CeO6Ti2 (C2/c, no. 15) by r2SCAN+rVV10 => net magnetic moment per f.u. 0.00 Bohr magnetons
CoNi7 (Fm-3m, no. 225) by r2SCAN+rVV10 => magnetic moment 7.09 μB per formula unit
zinc molybdenum oxide (I4_1/a, no. 88) by DFT (r2SCAN) => magnetic moment 0.00 μB per formula unit
Cu6Ga6Mg (Immm, no. 71) by DFT (r2SCAN) => net magnetic moment 0.00 μB per formula unit
Al31C16GaS8Se8 (P1, no. 1) by r2SCANh => magnetic moment per formula unit 0.00 μB
βII-lithium iron orthosilicate by DFT (r2SCAN) (remark: other calculations of this phase find no net moment) => magnetic moment per formula unit 4.0 μB
Ag2CrO19Ti8 (C2/m, no. 12) by DFT (r2SCAN) (remark: another spin order may be lower) => magnetic moment 2.01 μB/formula unit
Gd2O7Pd2 (P2_1, no. 4) by DFT (r2SCAN) (remark: the magnetic order is undecided) => net magnetic moment per f.u. 0.00 Bohr magnetons
Y4CoSc3W4O24 (Cc) by r2SCAN+rVV10 => net magnetic moment per f.u. 0.00 Bohr magnetons
Ni4V3 (I4/mmm, no. 139) by DFT (r2SCAN) (remark: the magnetic order is undecided) => net magnetic moment 0.6 μB per formula unit
WMoO6 (Pc) by r2SCAN+rVV10 => net magnetic moment 0.00 μB/formula unit
AgCo3NbNi (R3m, no. 160) by DFT (r2SCAN) (remark: another spin order may be lower) => magnetic moment 4.18 μB per formula unit
antimony chloride oxide (P2_1/c, no. 14) by DFT (r2SCAN) => magnetic moment per formula unit 0.00 μB
Co8Ge (I4/mmm) by DFT (r2SCAN) => net magnetisation 14.23 μB per formula unit
potassium hexafluorophosphate (Fm-3m, no. 225) by DFT (PBE) => net magnetisation 0.00 μB per formula unit
Fe3Se4V (P-43m, no. 215) by DFT (PBEsol) (remark: another spin order may be lower) => net magnetisation 8.88 μB per formula unit
Co3MnNi4Si4 (P6_3/mmc, no. 194) by DFT (r2SCAN) => net magnetic moment 0.00 μB/formula unit
defect chalcopyrite mercury gallium sulfide by DFT (r2SCAN) => net moment 0.00 μB/formula unit
Cr3LaO6 (R-3, no. 148) by r2SCAN+U => magnetic moment 0.00 μB per formula unit
Mg4N5Re (I4/m, no. 87) by r2SCAN+rVV10 => magnetic moment per formula unit 0.00 μB
BeCN2 (Cmc2_1, no. 36) by r2SCAN+rVV10 => magnetic moment 0.00 μB per formula unit
beta-pyrochlore CsO6Os2 by LAK (remark: in its own antiferromagnetic order) => net magnetisation 0.00 μB per formula unit
Cs2Ge4NiPt3 (I2_12_12_1, no. 24) by DFT (r2SCAN) => net magnetic moment 0.00 μB/formula unit
O6Sn3W (C2/c, no. 15) by r2SCAN+U => total spin moment 0.00 μB per formula unit
Co3Cu5Ru4 (P3m1, no. 156) by DFT (r2SCAN) (remark: another spin order may be lower) => net moment 6.42 μB/formula unit
CoNi4V3 (I4/mmm, no. 139) by DFT (r2SCAN) => net moment 2.27 μB/formula unit
Be4Co (I4/m, no. 87) by DFT (r2SCAN) => magnetic moment 0.00 μB per formula unit
AgGeSm (Cmc2_1, no. 36) by DFT (PBEsol) => net moment per formula unit 0.00 μB
O5OsSrZn (P-1, no. 2) by DFT (r2SCAN) => total spin moment 0.36 μB/formula unit
AuInO2 (P6_3/mmc, no. 194) by DFT (r2SCAN) => total spin moment 0.00 μB per formula unit
Ir2Nb2Pr (I4/mmm, no. 139) by DFT (PBEsol) (remark: 4f moments left out) => net magnetisation 0.00 μB per formula unit
Fe2AlSn (Pmn21) by DFT (r2SCAN) => total spin moment 0.00 μB/formula unit